r²SCAN+rVV10 run on C7H8Br2 [P-1] finished: 2p orbital population per C atom (occupied states) = 3.2, 1s orbital population per H atom (occupied states) = 0.7, mean energy of the filled hydrogen 1s states measured from the valence band edge = -5.15 eV, 4p orbital population per Br atom (occupied states) = 5.1, mean energy of the filled bromine 4p states measured from the valence band edge = -2.16 eV
r²SCAN run on SrAgSn2 [Cmcm] finished: calculated bandgap energy = 0.00 eV
r²SCAN run on Zn₃NaRbO₄ (001) surface [Cm, no. 8] finished: surface formation energy = 0.60 J m-2
r²SCAN with HSE06 band edges run on calcium titanate-type Al₂MgO₄, Mg self-interstitial (Mgᵢ), in the growth that favours it most (remark: further charges may be stable) finished: charge-state +2 formation energy (EF at the VB maximum) = -2.32 eV
HSE06 run on 6H-ZnS, P incorporated on the S sublattice (PS), site 2b at 1/3 2/3 0.29 (remark: further charges may be stable) finished: zero-phonon line (ZPL) for electron capture at q = 0 = 2.53 eV, dFC (electron capture, initial charge state 0) = 0.48 eV, average vibrational quantum for electron capture by a centre of charge 0 = 33 meV, HR factor S, lower limit (e⁻ capture, charge state 0) = 14.3, classical ΔEb for nonradiative electron capture at charge 0 = 2.20 eV, emission peak energy for radiative electron capture in charge state 0 = 2.05 eV
r²SCAN+SOC run on Cu₂La₂O₂TeSe [P4mm, no. 99], mobile electrons finished: peak thermoelectric power factor per relaxation time at 300 K for a thermopower magnitude of 100 μV/K or more = 4.5 ×10¹⁰ W/(m K² s), peak thermoelectric power factor per relaxation time at 600 K for a thermopower magnitude of 100 μV/K or more = 15 ×10¹⁰ W/(m K² s)
r²SCAN+rVV10 run on CdPb₃Se₄ [R3̄m, no. 166] finished: elastic shear modulus = 25 GPa, Young's modulus = 65 GPa
r²SCAN run on In₅Pd₆Mg [Cmmm, no. 65] finished: elastic shear modulus = 37.3 GPa, Young's modulus = 102 GPa, Poisson ratio = 0.37, mass per unit volume = 9.97 g/cc, bulk modulus = 129 GPa, elastic anisotropy index Aᵁ = 2.3